Calculated properties

When orthorhombic MgIn14Sn (space group No. 38) is calculated with r2SCAN meta-GGA, the average Bader volume of Mg is 9.1 Å3, the average Bader volume of In is 26.8 Å3 and the average Bader volume of Sn is 31.3 Å3.
When tetragonal MnFe4IrSi2 (space group No. 115) is calculated with r2SCAN meta-GGA, the 3d-projected local density of states at the Fermi level per eV per manganese atom is 0.76, the 3d-projected local density of states at the Fermi level per eV per iron atom is 0.43, the 5d-projected local density of states at the Fermi level per eV per iridium atom is 0.43 and the 3p-projected local density of states at the Fermi level per eV per silicon atom is 0.18.
We ran r2SCAN meta-GGA on hexagonal FeCoP (space group No. 189) (remark: the magnetic order is undecided) and found that its largest site-resolved magnetic moment is 2.24 μB, its Js is 0.80 T, its magnitude of the spin polarization at the Fermi level is 54 % and its FM stabilisation energy against the most favourable competing order is 4 meV per magnetic atom.
When tetragonal Zr2TiPd (space group No. 123) is calculated with r2SCAN meta-GGA, the electric field gradient Vzz at Zr is 0.80 ×10²¹ V/m², the asymmetry parameter η of the Zr EFG tensor is 0.00, the magnitude of CQ(Zr) is 3.40 MHz, the position of the highest-frequency peak in the zirconium NQR spectrum is 1.02 MHz, the electric field gradient Vzz at Ti is 4.68 ×10²¹ V/m² and the asymmetry parameter η of the Ti EFG tensor is 0.00.
We ran r2SCAN+rVV10 on orthorhombic Ca2Mg2AsSe2Cl (space group No. 44) and found that its atomic volume is 23.3 Å3/atom.
When cubic MgAg5 (space group No. 216) is calculated with HISS, the N(E) within ~0.2 eV of EF is 0.306 states/eV per atom.
When triclinic Li3CuNb4O12 (space group No. 1) is calculated with r2SCAN meta-GGA, the m* of holes at 2° from the a-axis is 3.4 m_e and the effective mass of holes in a direction inclined at 26° to [01−1] is 44 m_e.
When orthorhombic BaMgAg2Zn (space group No. 44) is calculated with DFT (PBEsol), the atomic volume is 23.6 Å3/atom.
We ran r2SCAN meta-GGA on tetragonal PuGa6 (space group No. 125) and found that its Fermi-level density of states is 0.44 per eV per atom.
When p-type transport in monoclinic C2H6N4NaO4P (space group No. 15) is calculated with HSE06 + spin-orbit coupling (remark: The holes are so heavy that they may hop rather than move in bands, which the calculation assumes), the peak thermoelectric power factor per relaxation time at 300 K is 7.0 ×10¹⁰ W/(m K² s), the peak thermoelectric power factor per relaxation time at 600 K is 7.3 ×10¹⁰ W/(m K² s) and the peak thermoelectric power factor per relaxation time at 900 K is 6.9 ×10¹⁰ W/(m K² s).
When conduction electrons in hexagonal Ba3Sr3Sb2N2 (space group No. 194) is calculated with r2SCAN + spin-orbit coupling (remark: The undoped crystal's own electrons and holes change the coefficient by 10 μV/K or more up to 10¹⁸ per cm³ at 900 K, and the second set's often at heavier doping and lower temperature too. Those values hang on the gap, and on giving electrons and holes the same relaxation time. r2SCAN usually makes a gap too narrow. HSE06 gives these bands a gap of 1.25 eV), the S (900 K, doping 1e+18 cm⁻³) is -595 μV K⁻¹, the S (900 K, doping 1e+19 cm⁻³) is -452 μV K⁻¹, the S (900 K, doping 1e+20 cm⁻³) is -262 μV K⁻¹ and the S (900 K, doping 1e+21 cm⁻³) is -104 μV K⁻¹.
When LiSc3Ru2 (space group P4/mmm) is calculated with r2SCAN meta-GGA, the Fermi-level density of states is 0.48 per eV per atom.
We ran strained cells' stresses (r2SCAN) on chalcopyrite CuBSe2 (space group No. 122) and found that its AMSET input longitudinal modulus is 170 GPa.
When chalcopyrite-type CuPN2 (+0.8% biaxial strain in the (100) plane) is calculated with DD-PBE0, the calculated Eg (direct) is 3.553 eV.
When a vacancy on the Zn sublattice in orthorhombic ordered Mg0.75Zn0.25O (space group No. 65) (in the growth that favours it most) is calculated with r2SCAN with HSE06 band edges, the energy of formation for net charge +2 with the electron chemical potential at the VBM is 3.89 eV, the energy of formation for net charge -1 with the electron chemical potential at the VBM is 4.81 eV and the energy of formation for net charge -2 with the electron chemical potential at the VBM is 6.17 eV.
When tetragonal SrRuO4 (space group No. 88) (at 300 K) is calculated with r2SCAN meta-GGA, the κph ∥ a is 1.9 W/(m·K), the κph ∥ b is 1.9 W/(m·K) and the κ_lat (c axis) is 1.6 W/(m·K).